Computed values

Q: What does r2SCAN give for Ba₃Ir₄Si₁₆ [I4/mmm]?
A: The average Bader charge of Ba is 1.24 e, the average Bader charge of Ir is -2.04 e and the average Bader charge of Si is 0.28 e.

Task: estimate the r2SCAN+rVV10 result for CdZnTeSe [P3m1].
Answer: average Bader charge of Cd 0.62 e, average Bader charge of Zn 0.80 e, average Bader charge of Te -0.60 e and average Bader charge of Se -0.82 e

Task: estimate the r2SCAN+rVV10 result for GeSeCl₂ [Pnna].
Answer: average Bader charge of Ge 1.47 e, average Bader charge of Se -0.45 e and average Bader charge of Cl -0.51 e

Q: What does r2SCAN give for Pr₃Si₆N₁₁ [P4bm]?
A: The average Bader charge of Pr is 2.06 e, the average Bader charge of Si is 3.18 e and the average Bader charge of N is -2.30 e.

Q: What does r2SCAN give for NbCoAuZn [P4mm]?
A: The average Bader charge of Nb is 0.94 e, the average Bader charge of Co is -0.46 e, the average Bader charge of Au is -0.74 e and the average Bader charge of Zn is 0.26 e.

Q: What does r2SCAN give for Rb₄BiPa₃O₁₂ [Im3̄m]?
A: The average Bader charge of Rb is 0.84 e, the average Bader charge of Bi is 2.56 e, the average Bader charge of Pa is 2.96 e and the average Bader charge of O is -1.23 e.

Q: What does r2SCAN give for Ca₃Ta₃WN₈ [R3̄m]?
A: The average Bader charge of Ca is 1.43 e, the average Bader charge of Ta is 2.43 e, the average Bader charge of W is 2.24 e and the average Bader charge of N is -1.72 e.

Task: estimate the r2SCAN+U result for Na₂BaCuV₂O₈ [C2/c].
Answer: average Bader charge of Na 0.89 e, average Bader charge of Ba 1.64 e, average Bader charge of Cu 1.29 e, average Bader charge of V 2.24 e and average Bader charge of O -1.15 e

Task: estimate the r2SCAN result for MgPd2CuH [P4/mmm].
Answer: average Bader charge of Mg 1.59 e, average Bader charge of Pd -0.73 e, average Bader charge of Cu 0.00 e and average Bader charge of H -0.15 e

Task: estimate the r2SCAN result for La₂AuGa₃Al₄ [P4̄m2].
Answer: average Bader charge of La 1.43 e, average Bader charge of Au -2.23 e, average Bader charge of Ga -1.73 e and average Bader charge of Al 1.14 e

Q: What does r2SCAN give for TiNb [Pmma]?
A: The average Bader charge of Ti is 0.65 e and the average Bader charge of Nb is -0.65 e.

Task: estimate the r2SCAN result for PbTiO4 [I41md].
Answer: average Bader charge of Pb 2.22 e, average Bader charge of Ti 2.39 e and average Bader charge of O -1.15 e